Calculated properties

With PBE0, we obtain for the hydrogen interstitial paired with interstitial oxygen in monoclinic hafnium dioxide (P21/c, monoclinic) a binding energy Eb for (H_i–O_i)^{+} formed from H_i^{+} + O_i^{0} (energy released on pairing) of 0.24 eV, a binding energy Eb for (H_i–O_i)^{-} formed from H_i^{+} + O_i^{2-} (energy released on pairing) of 1.10 eV and a binding energy Eb for (H_i–O_i)^{3-} formed from H_i^{-} + O_i^{2-} (energy released on pairing) of -0.10 eV.